With r2SCAN+rVV10, we obtain for Sr2GeSe4 (space group Ama2) a total spin moment of 0.00 μB/formula unit.
Calculations on Co4Ni (space group #87) with MS-PBEl yield a magnetic moment of 7.93 μB/formula unit.
With r2SCAN+U, we obtain for Li2NiTcO4 (space group #13) a net magnetic moment of 0.00 μB per formula unit.
Calculations on VPtSe2Te2 (space group #8) with PBE+D3(BJ) (remark: another spin order may be lower) yield a net moment of 0.97 μB/formula unit.
With PBEsol, we obtain for SnPbZrRuO6 (space group Imm2) (remark: another spin order may be lower) a net moment of 1.99 μB/formula unit.
With rMS-RPBEl, we obtain for Fe2Pt2PdNi2 (space group #12) a net magnetic moment of 8.61 μB/formula unit.
With PBEsol, we obtain for FeNi3 (space group I4/mmm) a magnetic moment of 4.51 μB per formula unit.
With r2SCAN+U, we obtain for Li2Fe5(PO4)4 (space group #2) a total magnetic moment of 0.00 μB/formula unit.
With r2SCAN+rVV10, we obtain for NaAgPuCl6 (space group P-31c) a magnetic moment per formula unit of 4.00 μB.
Calculations on Ba2C12HF (space group #156) with r2SCAN (remark: the magnetic order is undecided) yield a magnetic moment of 0.71 μB/formula unit.
Calculations on WMoS4 (space group Pmma) with r2SCAN+rVV10 yield a total spin moment of 0.00 μB per formula unit.
Calculations on PtPdCo2Ni2 (space group #44) with AM05 (remark: another spin order may be lower) yield a total magnetic moment of 5.47 μB per formula unit.
Calculations on Rb12As4Se11 (space group #1) with HSE06+D3 yield a net moment per formula unit of 0.00 μB.
With r2SCAN, we obtain for LiTaNb2N4 (space group #51) a magnetic moment of 0.00 μB/formula unit.
With r2SCAN+rVV10, we obtain for CsMo4S8 (space group #2) a total magnetic moment of 0.00 μB per formula unit.
With r2SCANh, we obtain for K2NiP2 (space group #63) a total magnetic moment per formula unit of 0.00 μB.